| Compound | Space group | Theory | Result |
|---|---|---|---|
| SrPdIn | Pnma | r2SCAN+rVV10 | shear modulus 25 GPa; Young's modulus 66 GPa |
| LiMgTi$_{2}$TaC$_{2}$O$_{3}$ | R3m, #160 | r²SCAN | shear modulus 90 GPa; Young's modulus 230 GPa |
| Sm3Si6N11 | P4bm | r²SCAN | shear modulus 107 GPa; Young's modulus 262 GPa; Poisson ratio 0.23; density 5.29 g/cm³; hydrostatic bulk modulus 159 GPa; universal anisotropy index 0.27 |
| ZnIn2SnO6 | Ibca | r2SCAN+rVV10 | shear modulus 64 GPa; Young's modulus 171 GPa |
| Sc$_{2}$V$_{4}$O$_{9}$ | P2/c, #13 | r2SCAN+U | shear modulus 83.7 GPa; Young's modulus 221 GPa; Poisson ratio 0.32; density 4.54 g/cm³; hydrostatic bulk modulus 207 GPa; universal anisotropy index 0.07 |
| GeB$_{2}$O$_{3}$F$_{2}$ | P31m, #157 | r2SCAN+rVV10 | shear modulus 59.8 GPa; Young's modulus 142 GPa; Poisson ratio 0.19; density 3.89 g/cm³; hydrostatic bulk modulus 56.5 GPa; universal anisotropy index 2.4 |
| Ba$_{7}$Al(BO$_{3}$)$_{6}$ | R$\bar{3}$, #148 | r²SCAN | shear modulus 27.2 GPa; Young's modulus 72.2 GPa; Poisson ratio 0.33; density 4.77 g/cm³; hydrostatic bulk modulus 67.5 GPa; universal anisotropy index 0.11 |
| BiAs2S4 | P1 | r2SCAN+rVV10 | shear modulus 12.0 GPa; Young's modulus 30.8 GPa; Poisson ratio 0.28; density 4.69 g/cm³; hydrostatic bulk modulus 21.8 GPa; universal anisotropy index 1.8 |